Simulation summary

monoclinic Ba2PH (space group P21/c, no. 14) by r2SCAN+rVV10 => mean Bader basin volume (Ba) 29.5 Å³, mean Bader basin volume (P) 43.0 Å³, mean Bader basin volume (H) 14.7 Å³
trigonal V10Ga6N (space group P-31m, no. 162) by DFT (r2SCAN) => volume 13.2 Å³/atom
triclinic ZnGa2SeSTe2 (space group P1, no. 1), -1% biaxial strain in the (100) plane by MACE-MPA-0+D3(BJ) (machine-learned potential) => volume 25.9 Å³/atom
orthorhombic YZr3N4 (space group Cmmm, no. 65) by DFT (r2SCAN) => interband ε2 (3 eV) 1.3, interband ε2 (5 eV) 5.0